We ran DFT-HSE06 on cubic ScIn4CuO8 (F-43m, cubic) (lattice fixed to that of CuIn4AlO8) (remark: doubtful) and found that its calculated VBM–CBM gap is 0.7 eV.
We ran HSE12 on Cu4Ge2TeSSe4 (Cm) (-2% biaxial strain in the (010) plane) and found that its calculated VBM–CBM gap is 1.3 eV.
We ran r2SCAN+rVV10 on cubic ScTlFr2Br6 (Fm-3m, cubic) and found that its calculated VBM–CBM gap is 3.2 eV.
We ran DFT-HSE06 on monoclinic BeZn2Te3 (Cc, monoclinic) and found that its calculated VBM–CBM gap is 2.8 eV.